| Formula | Symmetry | System | Theory | Remark | Result |
|---|---|---|---|---|---|
| Ta2V3W | R-3m | - | hybrid DFT (HSE06) | - | volume 15.4 Å³ per atom |
| BaCaZnAs2 | Cmc21 | - | DFT (r2SCAN) | - | formation energy -1.20 eV per atom |
| CdSnxGe1−xAs2 (x = 0.35) | I-42d | chemically disordered alloy | r²SCAN+rVV10 | - | mixing energy 5.4 meV/atom; interaction parameter 0.094 eV per shared site; density 5.61 g/cm³; volume above Vegard's law 0.0 % |
| K2CdSnS4(100) surface | C2 | 14.2 Å thick | hybrid DFT (HSE06) | - | calculated smallest direct gap 2.893 eV |
| MnGa | R-3m | Re substituting for Mn (site 1 of 3), 1 in 13 | hybrid DFT (HSE06) | - | density of states within about 0.4 eV of the Fermi level 0.414 states/eV per atom; spin polarisation near the Fermi level -39.17 %; net spin moment of the cell 43.3 μB; largest spin moment on one atom 3.888 μB |
| NbRu2Zn | P4/mmm | - | PET-MAD-S 1.6 (machine-learned potential) | - | bulk modulus 204 GPa |
| monolayer YOBr stacked on monolayer WS2 | - | - | r²SCAN+rVV10 with HSE06 band edges | - | electron barrier from the lower sheet into the upper 1.65 eV |
| IrGeP | Pmn21 | neutral Ge vacancy, 24-atom cell, from the pure elements | DFT-LDA | doubtful: it includes the strain energy of another functional's geometry | formation energy 2.99 eV |
| K3SbSeS3 | R3c | - | r²SCAN+rVV10 | - | vibrational free energy (50 K) 27 meV/atom; vibrational free energy (100 K) 22 meV/atom; vibrational free energy (200 K) -2 meV/atom; vibrational free energy (298 K) -36 meV/atom; vibrational free energy (600 K) -185 meV/atom; vibrational free energy (1000 K) -442 meV/atom |
| AgGaP2S6 | C2 | electrons | r²SCAN + spin-orbit coupling | - | Seebeck coefficient at 600 K (doping 1e+18 per cm³) -485 μV/K; Seebeck coefficient at 600 K (doping 1e+19 per cm³) -292 μV/K; Seebeck coefficient at 600 K (doping 1e+20 per cm³) -139 μV/K; Seebeck coefficient at 600 K (doping 1e+21 per cm³) -82 μV/K |
| Ca2Ni4AgAs3 | P-4m2 | - | r²SCAN+rVV10 | - | volume 16.2 Å³ per atom |
| C10H5IO3 | P-1 | - | hybrid DFT (HSE06) | - | calculated band gap 3.10 eV |
| SrPdBr5 | C2/c | - | r²SCAN+rVV10 | - | field gradient Vzz (Sr) 6.39 ×10²¹ V/m²; field gradient's asymmetry (Sr) 0.35; quadrupole coupling size (Sr) 47.1 MHz; highest NQR line (Sr) 7.78 MHz |
| Na6O(AsO4)Br | F-43m | - | hybrid DFT (HSE06) | - | calculated band gap 3.58 eV |
| KLiTmF5 | P2_1/c | 300 K | DFT (r2SCAN) | - | frequency below which heat is carried (50%) 48 cm-1; frequency below which heat is carried (90%) 140 cm-1 |
| BaSrAl2 | Cmcm | - | r²SCAN+rVV10 | - | calculated band gap 0.00 eV |
| SrIrIn | Pnma | - | DFT (r2SCAN) | - | unscreened plasma energy of free electrons 3.77 eV; least unscreened plasma energy over polarisations 3.33 eV; lowest plasmon 11.64 eV; plasmonic quality −ε1/ε2 at 633 nm 0.09; sunlight absorbed by an opaque piece 42 %; daylight through a 10 nm film 22 % |
| K3Gd(PO4)2 | P2_1/m | - | DFT (r2SCAN) | - | Curie Weiss temperature -0.49 K |
| luzonite-type In3GaAs4 | P-43m | substitutional cobalt on the gallium site, in the growth environment that most promotes this defect | r²SCAN+rVV10 with HSE06 band edges | further charges may be stable | formation energy with Fermi level at valence band top (charge -1) 1.60 eV; formation energy with Fermi level at valence band top (charge -2) 2.98 eV |
| film of cubic CdS(110) on Pb2O3(10-1) | - | - | r²SCAN+rVV10 | - | work of separation 0.88 J/m²; shortest distance across 1.65 Å; interface dipole -0.09 eV |
| Sr2PdAgN | P4/mmm | - | DFT (r2SCAN) | - | shear modulus 30.2 GPa; Young's modulus 78.0 GPa; Poisson ratio 0.29; density 5.96 g/cm³; hydrostatic bulk modulus 59.8 GPa; universal anisotropy index 0.62 |
| Cu3BrCl3 | P63/m | - | hybrid DFT (HSE06) | - | calculated gap of one spin 3.84 eV |
| Na3Er3ThTe8 | R-3m | - | r²SCAN+rVV10 shifted to the HSE06 gap | - | refractive index at long wavelengths 2.67; electronic permittivity 7.14; refractive index at 589 nm 3.09; birefringence at long wavelengths 0.222; birefringence at 589 nm 0.426; onset of direct absorption at 1 per μm 2.44 eV |
| SrAg10Zn2 | Fmmm | - | DFT (r2SCAN) | - | mean Bader basin volume (Sr) 19.0 Å³; mean Bader basin volume (Ag) 19.4 Å³; mean Bader basin volume (Zn) 14.5 Å³ |
| Ca2Os2Ge2C | C2/m | using the Ca2Fe2Ge2C cell parameters | HSE12s | - | calculated band gap 0.00 eV |
| Li2Tl2STeSe2 | P1 | - | hybrid DFT (HSE06) | - | formation energy -0.67 eV per atom |
| InB5O8(OH)2 | C2 | - | DFT (r2SCAN) | - | bulk over shear modulus 1.72; longitudinal sound speed 9.54 km/s; transverse sound speed 5.46 km/s; mean sound speed 6.06 km/s; Debye temperature 904 K; minimum lattice thermal conductivity 2.9 W/(m K) |
| ZnAl4Sb4S | R3m | +1.12% [0001]/[1-100] shear strain | hybrid DFT (HSE06) | - | lowest optical phonon at the zone centre (negative if imaginary) 39.39 cm⁻¹ |
| Na3Yb2CrO6 | C2/m | - | r²SCAN+U | - | energy above hull 42 meV/atom; density 6.39 g/cm³ |
| CaZn | Pnma | - | DFT (r2SCAN) | - | bulk modulus 34 GPa |
| BiZrGe2O8 | I-4m2 | - | DFT (r2SCAN) | - | interband ε2 (0.5 eV) 0.00; interband ε2 (0.75 eV) 0.00; interband ε2 (1 eV) 0.00; interband ε2 (1.25 eV) 0.00; interband ε2 (1.5 eV) 0.10; interband ε2 (2 eV) 1.5 |
| Pd5Sn2 | Cccm | - | DFT (r2SCAN) | - | plasma frequency 3.84 eV; rms Fermi velocity 5.03 ×10⁵ m/s; resistivity times mean free path 17.9 ×10⁻¹⁶ Ω m²; lowest plasma frequency 3.42 eV; highest plasma frequency 4.40 eV; resistivity times mean free path along best axis 14.2 ×10⁻¹⁶ Ω m² |